Calculated properties

Ca₄Ti₃O₁₀ in I4/mmm by DFT-PBEsol → unit cell volume (Z = 2) 399.1 Å³, volume per atom 11.74 Å³
Al₃SiCN₃ in Pm by PET-OMat-S (machine-learned potential) → volume of the conventional unit cell (8 atoms) 84.95 Å³
Ni₂GaSiS₄ in I4̄ by r2SCAN+rVV10 → cell volume V (16 atoms) 269.1 Å³
TiSnTaSe₆ in P3m1 by rVV10 → cell volume V 217.8 Å³, number of formula units Z 1, volume per atom 24.20 Å³
cerium monosilicide in Pnma by SevenNet-l3i5 (machine-learned potential) → unit cell volume (8 atoms) 185.2 Å³
SrRh2As2 in I4/mmm by DFT-r2SCAN → unit cell volume (10 atoms) 199.1 Å³
Hf₇P₃ in P6₃mc by DFT-PBEsol → unit-cell volume 362.5 Å³, number of formula units Z 2
KNa₂PrCl₆ in R3 by r2SCAN+rVV10 → volume of the conventional unit cell (hexagonal axes, Z = 3) 849.6 Å³
ordered Cd₀.₈Hg₀.₂Te in I4̄m2 by DFT-HSE06 → cell volume 706.9 Å³, number of atoms in the cell 20
GeNb₂GaSb₂ in P4̄m2 by DFT-r2SCAN → cell volume (Z = 1) 114.8 Å³, volume per atom 19.13 Å³
KZr4Se5 in P63/mmc by DFT-r2SCAN → conventional cell volume (20 atoms) 438.0 Å³, volume per atom 21.90 Å³
wurtzite gallium(III) antimonide in P6₃mc by DFT-r2SCAN → conventional cell volume 115.3 Å³, number of formula units Z 2
SrGeS3 in Pm-3m by mBEEF → volume of the conventional unit cell 110.6 Å³, number of atoms in the cell 5, volume per atom 22.12 Å³
C₇H₆FNO in P2₁/c by r2SCAN+rVV10 → unit-cell volume 617.0 Å³, number of formula units Z 4
LiIrF₆ in R3̄ by DFT-r2SCAN → cell volume V (hexagonal axes, 24 atoms) 294.7 Å³
Ta₈Ni₃Pt in Ibam by EAM (force field) → unit cell volume 768.1 Å³, number of formula units Z 4